Formula & Space group & Case & Theory & Result \\
\hline
Sc$_{5}$InGe$_{2}$ & I4/mcm, #140 & - & r2SCAN & scandium 3d density of states at the Fermi energy per eV per scandium atom 0.61; indium 5s density of states at the Fermi energy per eV per indium atom 0.002; indium 5p density of states at the Fermi energy per eV per indium atom 0.15; germanium 4s density of states at the Fermi energy per eV per germanium atom 0.013; germanium 4p density of states at the Fermi energy per eV per germanium atom 0.12 \\
Y2Rh4GaSi3 & P-4m2 & neutral Si vacancy, site 1d at 0 0 0.5, Si-rich & r2SCAN & energy of formation 1.77 eV \\
Pd$_{21}$Ge$_{8}$ & I4$_{1}$/a, #88 & - & r2SCAN & mean atoms-in-molecules (AIM) charge on Pd -0.19 e; mean atoms-in-molecules (AIM) charge on Ge 0.49 e \\
Sc3NbO & Pm-3m & - & r2SCAN & bulk elastic modulus 106 GPa \\
Sc$_{2}$Te$_{3}$ (001) [Fddd] on a CaCl$_{2}$ (110) [Pnnm] substrate & - & - & r2SCAN+rVV10 with HSE06 band edges & valence band discontinuity ΔE$_{v}$ (positive if higher in the film) 4.00 eV; conduction band discontinuity ΔE$_{c}$ (positive if higher in the film) -2.71 eV \\
(010)-oriented Ag$_{2}$MnCr$_{2}$S$_{6}$ surface & C2/m, #12 & film thickness 5.1 Å & PBEsol & magnetic moment per atom 0.48 μB/atom \\
Sr4LaMn5O13 & Pm & - & r2SCAN+U shifted to the HSE06 gap & static refractive index n(0) 2.21; ε$_{inf}$ 4.87; refractive index at 589 nm 2.34; long-wavelength birefringence 0.057; birefringence Δn at 589 nm 0.145; direct optical absorption onset E$_{onset}$ at 1 μm⁻¹ 2.79 eV \\
Sc$_{5}$Sb$_{4}$Te & I4/m, #87 & - & r2SCAN & unscreened plasma frequency 3.2 eV; rms Fermi velocity √⟨v_F²⟩ 0.61 ×10⁶ m/s; logarithmic moment ω$_{ln}$ of the Eliashberg function 19 meV; α²F(ω)/ω-weighted RMS phonon energy 22 meV; Eliashberg function moment 2∫ω α²F(ω) dω 67 meV²; energy below which phonons contribute 50% of the EPC constant λ 24 meV \\
HfTi$_{5}$Fe$_{6}$ & Cmmm, #65 & - & r2SCAN & shear modulus G 112 GPa; elastic modulus (E) 283 GPa; lateral contraction ratio ν 0.26; mass density 7.94 g/cm^3; bulk modulus B 200 GPa; A^U 0.37 \\
BaS2O7 & P-1 & (001) surface, ending in half a plane of Ba over 3 O & r2SCAN & E$_{CBM}$ − E$_{SS}$ (lowest unoccupied surface state) 0.14 eV; direction-averaged surface stress (tensile positive) 0.1 N/m \\
SrFePuO5 & C2/c & - & HSE06 & theoretical E$_{g}$ 2.67 eV \\
Ge$_{3}$As$_{2}$P & C2/m, #12 & - & r2SCAN+rVV10 shifted to the HSE06 gap & static refractive index n(0) 3.53; ε$_{inf}$ 12.5; refractive index at 589 nm 4.25; long-wavelength birefringence 0.053; birefringence Δn at 589 nm 0.421; direct optical absorption onset E$_{onset}$ at 1 μm⁻¹ 1.47 eV \\